optPBE-vdW predicts that SrAuSi in P-6m2 has a density of states within about 0.2 eV of the Fermi level of 0.549 states/eV per atom, a mean Fermi velocity of 5.388 10⁵ m/s, a shear modulus (Hill average) of 28.23 GPa, a Young's modulus (Hill average) of 73.28 GPa, an elastic constant C11 of 118.1 GPa and an elastic constant C12 of 54.04 GPa. EV93 gives TaNiGa in Cmcm, no. 63 (biaxially strained by -1% in the (010) plane) a density of states within about 0.2 eV of the Fermi level of 0.430 states/eV per atom.